Computed values

NiPd₄In₅ [P4/mmm, no. 123] by DFT (r2SCAN) (remark: metallic, and in good metals electrons carry most of the heat) => bulk over shear modulus 3.74, longitudinal sound speed 4.20 km/s, transverse sound speed 1.86 km/s, mean sound speed 2.10 km/s, Debye temperature 244 K, minimum lattice thermal conductivity 0.67 W/(m K)
CrMoO₄ [Cmmm, no. 65] by r2SCAN+U => bulk over shear modulus 1.99, longitudinal sound speed 8.52 km/s, transverse sound speed 4.67 km/s, mean sound speed 5.21 km/s, Debye temperature 706 K, minimum lattice thermal conductivity 2.1 W/(m K)
Ag6Mo10O33 [P-1] by DFT (r2SCAN) => bulk over shear modulus 3.67, longitudinal sound speed 3.98 km/s, transverse sound speed 1.78 km/s, mean sound speed 2.01 km/s, Debye temperature 252 K, minimum lattice thermal conductivity 0.75 W/(m K)
Ag2CdGeTe2Se2 [C2] by r2SCAN+rVV10 => bulk over shear modulus 3.26, longitudinal sound speed 3.21 km/s, transverse sound speed 1.50 km/s, mean sound speed 1.69 km/s, Debye temperature 164 K, minimum lattice thermal conductivity 0.37 W/(m K)